DFT results

| Crystal | Space group | Theory | Result |
|---|---|---|---|
| α-zinc dichloride | - | r2SCAN+rVV10 and r2SCAN | electron polaron coupling constant α 2.16; electron polaron binding energy 59 meV; effective mass of the electron polaron 0.65 m₀; Frohlich coupling strength for holes 4.24; hole polaron stabilization energy 120 meV |
| ThNI (thorium nitride iodide) | P4/nmm, No. 129 | r2SCAN+rVV10 and r2SCAN | electron polaron coupling constant α 2.07; electron polaron binding energy 79 meV; effective mass of the electron polaron 1.2 m₀; average LO phonon energy 38 meV |
| PdB2O4 | I-42d, No. 122 | r²SCAN | electron polaron coupling constant α 1.11; electron polaron binding energy 133 meV; effective mass of the electron polaron 1.6 m₀; Frohlich coupling strength for holes 2.02; average LO phonon energy 118 meV |
| AgInHfS4 | Imma, No. 74 | r²SCAN | electron polaron coupling constant α 1.10; electron polaron binding energy 33 meV; effective mass of the electron polaron 0.44 m₀; Frohlich coupling strength for holes 1.41; hole polaron stabilization energy 41 meV; average LO phonon energy 29 meV |